Simulation summary

Hf2Pt2Co2ZnGa in No. 115, 3 GPa / PBEsol+DMFT / max. long-lived d moment (PM state) 0.888 Bohr magnetons / largest instantaneous d-shell moment m_inst 1.554 Bohr magnetons / quasiparticle mass renormalisation 2.668
Cr2NiCN in No. 36 / PBEsol+DMFT / max. long-lived d moment (PM state) 0.384 Bohr magnetons / largest instantaneous d-shell moment m_inst 1.995 Bohr magnetons / quasiparticle mass renormalisation 1.447
RuAl5 in No. 164 / PBEsol+DMFT / max. long-lived d moment (PM state) 0.114 Bohr magnetons / largest instantaneous d-shell moment m_inst 1.442 Bohr magnetons / quasiparticle mass renormalisation 1.072
LaFeCo2 in R-3m / PBEsol+DMFT / max. long-lived d moment (PM state) 1.932 Bohr magnetons / largest instantaneous d-shell moment m_inst 2.425 Bohr magnetons
LaMoO4 in No. 15 / PBEsol+DMFT / max. long-lived d moment (PM state) 0.845 Bohr magnetons / largest instantaneous d-shell moment m_inst 1.638 Bohr magnetons
InFeIr2 in No. 123, ordered P4/mmm structure with 67% unlike-atom pairs / PBEsol+DMFT / max. long-lived d moment (PM state) 2.822 Bohr magnetons / largest instantaneous d-shell moment m_inst 2.978 Bohr magnetons
B2 HfRu / PBEsol+DMFT / max. long-lived d moment (PM state) 0.034 Bohr magnetons / largest instantaneous d-shell moment m_inst 1.452 Bohr magnetons / quasiparticle mass renormalisation 1.051
CoPt2(110) in No. 139, slab thickness = 3.8 Å / PBEsol+DMFT / max. long-lived d moment (PM state) 1.882 Bohr magnetons / largest instantaneous d-shell moment m_inst 2.026 Bohr magnetons